DFT results

Crystal  Symmetry  System  Method  Remark  Formation energy [eV per atom]  observed
LiBa4Ag3  Pmm2  -  r2SCAN+rVV10  -  -0.16  -
Cd2Pt3O8  C2/m  -  r2SCAN+U  -  -0.95  -
ordered Ba0.5Sr0.5LaNO  R3m  2 + 2 superlattice  DFT (PBEsol)  -  -2.04  -
InAl5Se5S  Cm  -  PET-OMAD-S+D3(BJ) (machine-learned potential)  -  -0.61  -
MnCoZrSi2  I-4m2  -  DFT (r2SCAN)  doubtful  -0.66  -
HfTa3V4  P4/mmm  -  BLYP  doubtful: it includes the strain energy of another functional's geometry  0.08  -
Ga(SO4)(OH)  C2/c  -  DFT (r2SCAN)  -  -1.59  -
inverse perovskite Ba3PbO  Pm-3m  -  r2SCAN+rVV10  -  -1.65  -
Ga(SO4)F  C2/c  -  DFT (r2SCAN)  -  -1.86  -
CsRbLi2SnSe4  P2  -  PET-OMAD-S+D3(BJ) (machine-learned potential)  -  -1.04  -
Cd3Zn4Te7  Cm  -  DFT (LDA)  doubtful: it includes the strain energy of another functional's geometry  -0.35  -
Al5Sb4As  R-3m  -  TM  -  0.01  -
Ta3Nb2Pt  P4/mmm  -  DFT (r2SCAN)  -  -0.24  -
K3ErTm2Se6  C2/m  -  r2SCAN+rVV10  -  -2.05  -
Ba6Y3Cu9O20  P-1  -  DFT (r2SCAN)  -  -2.08  -
Pt4Pd4Ga  I4/mmm  -  DFT (PBEsol)  -  -0.24  -
TiRh3Zn2  P-3m1  -  r2SCAN+rVV10  -  -0.72  -
Ta1.25Nb3.75Si3  I4/mcm  random alloy  DFT (r2SCAN)  -  -0.72  -
strontium pyrovanadate (Sr2V2O7)  P-1  -  DFT (r2SCAN)  -  -3.02  -
MgSc2SiO6  R-3  -  DFT (r2SCAN)  -  -3.36  -
Ba4SiAs4  P-43n  -  r2SCAN+rVV10  -  -1.24  -
Mg0.125Zn0.875GeP2  I-42d  random solid solution  DFT (r2SCAN)  -  -0.30  -
MgTiO3  P4mm  -  r2SCAN+D3(BJ)  -  -3.04  MgTiO3 (R-3): formation enthalpy = -1576.2 kJ/mol
natalyite (NaVSi2O6)  -  -  DFT (r2SCAN)  -  -2.84  -
KPrSnTe3  P3m1  -  r2SCAN+rVV10  -  -1.18  -
Ti(IO3)2F2  P21  -  r2SCAN+rVV10  -  -1.51  -
VAuGa  C2/m  -  DFT (r2SCAN)  -  -0.25  -
TiPd2Au4  C2/m  -  DFT (PBEsol)  -  -0.35  -
CrTi3P4  P2/m  -  PET-OMat-S (machine-learned potential)  not the ground state  -0.97  -
Ca3La2Sn4  P2_1/c  -  DFT (r2SCAN)  -  -0.89  -
Ba3AsCl3  Pm-3m  -  r2SCAN+D3(BJ)  -  -2.38  -
InSnIBr2  C2/m  -  hybrid DFT (HSE06)  -  -0.74  -